Within HSE06 hybrid DFT, NaAuSeS (Cm) is found to have a volume of the unit cell (8 atoms) of 199.3 Å³ and a volume per atom of 24.91 Å³.

γ-GaSe (R3m, #160) was studied in PBE+D3(BJ), where its unit cell volume (hexagonal axes, Z = 6) equals 294.4 Å³.

NaAg3ZrS4 (P-43m, #215) was studied in MACE-MPA-0 (machine-learned potential), where its volume of the unit cell equals 235.0 Å³ and its number of atoms in the cell equals 9.

Within PBE+D3, Se (Pbam, #55) is found to have a unit cell volume (4 atoms) of 91.35 Å³ and a volume per atom of 22.84 Å³.

PbGePAs (R3m) was studied in rev-vdW-DF2, where its volume of the conventional unit cell (hexagonal axes, 12 atoms) equals 355.3 Å³ and its volume per atom equals 29.61 Å³.

Within SCAN+rVV10, YScO3 (P63/mmc, #194) is found to have a unit cell volume (10 atoms) of 134.4 Å³.

LaMo2Tc2Si2 (Cmmm, #65) was studied in r2SCAN meta-GGA, where its unit cell volume (14 atoms) equals 250.9 Å³.

Within r²SCAN+rVV10, HgSe4 (P3121, #152) is found to have a volume of the conventional unit cell of 396.4 Å³ and a number of atoms in the cell of 15.

Within RPBE, RuNi2Cd (Fm-3m, #225) is found to have a cell volume V of 230.2 Å³, a number of formula units Z of 4 and a volume per atom of 14.39 Å³.

Within DFT-LDA, TiAuZnGa (P-1, #2) is found to have a volume of the conventional unit cell of 59.44 Å³ and a number of atoms in the cell of 4.

Within DFT (PBEsol), ZnIn2Se4 (I-4) is found to have a volume of the unit cell of 370.4 Å³ and a number of atoms in the cell of 14.

Within N12, Be2Si2P3Bi (C2) is found to have a unit cell volume of 289.1 Å³, a number of atoms in the cell of 16 and a volume per atom of 18.07 Å³.

Within r2SCAN meta-GGA, TiZrC2 (I41/amd, #141) is found to have a cell volume V of 186.9 Å³, a number of formula units Z of 4 and a volume per atom of 11.68 Å³.

KBiTi2O6 (I4mm) was studied in r²SCAN+rVV10, where its unit-cell volume equals 251.0 Å³, its number of atoms in the cell equals 20 and its volume per atom equals 12.55 Å³.

Within DFT (PBEsol), Mo2NiRh (Pmm2, #25) is found to have a unit-cell volume (Z = 1) of 54.21 Å³ and a volume per atom of 13.55 Å³.

Within DFT (PBEsol), RaTiO3 (Pm-3m, #221) is found to have a unit cell volume (5 atoms) of 65.15 Å³.

Within DFT (PBEsol), Rb2AuI3Br2 (P-1, #2) is found to have a unit cell volume of 317.8 Å³, a number of atoms in the cell of 8 and a volume per atom of 39.73 Å³.

K2PtBr6 (R-3, #148) was studied in r²SCAN+rVV10, where its unit cell volume (hexagonal axes) equals 800.3 Å³ and its number of formula units Z equals 3.

ordered LiCuHg0.5Zn0.5Sn0.5Si0.5S4 (P2, #3) was studied in r2SCAN meta-GGA, where its cell volume V (16 atoms) equals 325.6 Å³.

Within r²SCAN+rVV10, MgNi3S4 (P-43m, #215) is found to have a unit-cell volume of 134.3 Å³, a number of atoms in the cell of 8 and a volume per atom of 16.78 Å³.

Within DFT (PBEsol), MgS2 (Pnnm) is found to have a unit cell volume of 114.7 Å³ and a number of formula units Z of 2.

MgIr3B2 (P6/mmm) was studied in r2SCAN meta-GGA, where its unit cell volume (6 atoms) equals 76.92 Å³ and its volume per atom equals 12.82 Å³.

Within r2SCAN meta-GGA, K2TlAgF6 (Fm-3m, #225) is found to have a volume of the conventional unit cell of 724.0 Å³, a number of atoms in the cell of 40 and a volume per atom of 18.10 Å³.

Within r2SCAN meta-GGA, Zr4AlAs (P4/mcc, #124) is found to have a cell volume V (12 atoms) of 243.9 Å³ and a volume per atom of 20.32 Å³.

ordered CsFe2Sb1.5P0.5 (Amm2, #38) was studied in DFT (PBEsol), where its cell volume V equals 467.9 Å³, its number of atoms in the cell equals 20 and its volume per atom equals 23.40 Å³.

Within PET-MAD-S 1.6 (machine-learned potential), Ti2Cd (C2/m, #12) is found to have a volume of the unit cell (Z = 2) of 108.9 Å³ and a volume per atom of 18.16 Å³.

LiO (P42/mnm, #136) was studied in DFT (PBEsol), where its cell volume V equals 77.30 Å³ and its number of atoms in the cell equals 8.

RhPtAg (P4/nmm) was studied in r2SCAN meta-GGA, where its volume of the conventional unit cell (6 atoms) equals 91.92 Å³ and its volume per atom equals 15.32 Å³.

Mg2RuGa (P63/mmc, #194) was studied in PET-OMAD-S (machine-learned potential), where its unit cell volume (Z = 2) equals 138.1 Å³.

BaCu4As2 (R-3m, #166) was studied in PET-OMat-S (machine-learned potential), where its unit cell volume (hexagonal axes) equals 381.7 Å³ and its number of atoms in the cell equals 21.

Ga7PAs6 (I-4m2, #119) was studied in HISS, where its unit cell volume equals 617.8 Å³ and its number of formula units Z equals 2.

Within r2SCAN meta-GGA, Ta3Nb4Ru (P4/mmm, #123) is found to have a unit cell volume (8 atoms) of 139.1 Å³ and a volume per atom of 17.39 Å³.